First-principles data

Formula & Space group & Case & Theory & Remark & Effective mass of electrons [mₑ] \\
\hline
K2WBr4F2 & C2/m & - & r²SCAN+U+rVV10 & - & 38.00 \\
NbSeS & R3m & - & r²SCAN+rVV10 & - & 3.50 \\
CaC2 & I4/mmm & (110) biaxial strain, ε = -3.6% & PBEsol & doubtful & 0.39 \\
La3Au3Bi2SbH3 & R3 & - & revTPSS & doubtful: the gap is so narrow that the bands may be inverted & 0.72 \\
RaCoO3 & P63/mmc & - & r²SCAN+U & - & 27.00 \\
C14H18Ag2Cl4N2 & C2/m & +3% biaxial strain in the (001) plane & rVV10 & - & 0.92 \\
ScAl5N6 & P-4m2 & - & MS1 & - & 0.56 \\
CTe2 & Pbcn & - & r²SCAN+D3(BJ) & doubtful & 0.70 \\